Computed values

Calculations on Al(001) on TiSi2(111) (C49 structure) with r2SCAN+rVV10 yield an ideal work of separation of 1.88 J/m2, an adhesion energy Wad (capped at twice the metal's surface energy) of 1.88 J/m2, a wetting angle θ of 55 ° and a vertical distance across the interface of 1.71 Å.

Calculations on P63mc GaN(0001)B on R3m MoS2(0001), fit 2 with r2SCAN+rVV10 yield an ideal work of separation of 0.661 J/m2, a minimum atom–atom distance between film and substrate of 2.33 Å and an interfacial dipole of 0.219 eV.